First-principles data

## SrLiSb [P$\bar{6}$m2, no. 187], constrained to the SrLiBi lattice
optB88-vdW results
calculated energy gap: 0.36 eV